{"compound": "NaCSO3Cl3·H2O", "space_group": "P21/c", "method": "r2SCAN+rVV10", "elastic constant (C44) [GPa]": 9.4, "elastic constant (C55) [GPa]": 7.7, "elastic constant (C66) [GPa]": 5.8, "elastic constant (C15) [GPa]": -1.8, "elastic constant (C25) [GPa]": -1.1, "elastic constant (C35) [GPa]": -2.6}
{"compound": "In5Sn", "space_group": "C2/m", "method": "DFT-r2SCAN", "elastic constant (C11) [GPa]": 63.7, "elastic constant (C12) [GPa]": 49.4, "elastic constant (C13) [GPa]": 21.8, "elastic constant (C22) [GPa]": 61.5, "elastic constant (C23) [GPa]": 11.2, "elastic constant (C33) [GPa]": 93.1}
{"compound": "YIrGe2", "space_group": "Immm", "method": "DFT-r2SCAN", "elastic constant (C11) [GPa]": 215, "elastic constant (C12) [GPa]": 62.7, "elastic constant (C13) [GPa]": 107, "elastic constant (C22) [GPa]": 275, "elastic constant (C23) [GPa]": 85.5, "elastic constant (C33) [GPa]": 203}
{"compound": "Y2CuGa", "space_group": "P4/mmm", "method": "DFT-r2SCAN", "elastic constant (C11) [GPa]": 117, "elastic constant (C12) [GPa]": 45.7, "elastic constant (C13) [GPa]": 51.5, "elastic constant (C33) [GPa]": 124, "elastic constant (C44) [GPa]": 44.5, "elastic constant (C66) [GPa]": 43.1}
{"compound": "Ag2CdSnTe3S", "space_group": "Cm", "method": "r2SCAN+rVV10", "elastic constant (C44) [GPa]": 17.0, "elastic constant (C55) [GPa]": 19.1, "elastic constant (C66) [GPa]": 7.1, "elastic constant (C15) [GPa]": -0.8, "elastic constant (C25) [GPa]": 0.6, "elastic constant (C35) [GPa]": -0.1}
{"compound": "cobalt(II) fluorosulfate (CoS2O6F2)", "space_group": "P-3", "method": "r2SCAN+U+rVV10", "elastic constant (C15) [GPa]": -0.1}
{"compound": "MnGa2S4", "space_group": "I-4", "method": "r2SCAN and HSE06", "elastic constant (C11) [GPa]": 63.0, "elastic constant (C12) [GPa]": 29.7, "elastic constant (C13) [GPa]": 37.7, "elastic constant (C33) [GPa]": 67.2, "elastic constant (C44) [GPa]": 36.6, "elastic constant (C66) [GPa]": 31.1}
{"compound": "Sm3TiSb5", "space_group": "P63/mcm", "method": "r2SCAN+rVV10", "elastic constant (C11) [GPa]": 128, "elastic constant (C12) [GPa]": 54.8, "elastic constant (C13) [GPa]": 38.2, "elastic constant (C33) [GPa]": 137, "elastic constant (C44) [GPa]": 34.7}
{"compound": "Cu2BS3", "space_group": "Cc", "method": "DFT-r2SCAN", "elastic constant (C46) [GPa]": -10.5}
{"compound": "Al7BN8", "space_group": "Cm", "method": "DFT-r2SCAN", "elastic constant (C46) [GPa]": 9.5}
{"compound": "cubic double perovskite Sr2GaSbO6", "method": "DFT-r2SCAN", "elastic constant (C11) [GPa]": 289, "elastic constant (C12) [GPa]": 113, "elastic constant (C44) [GPa]": 117}
{"compound": "Sr2Ir2Cu", "space_group": "Immm", "method": "DFT-r2SCAN", "elastic constant (C44) [GPa]": 25.7, "elastic constant (C55) [GPa]": 27.2, "elastic constant (C66) [GPa]": 42.5}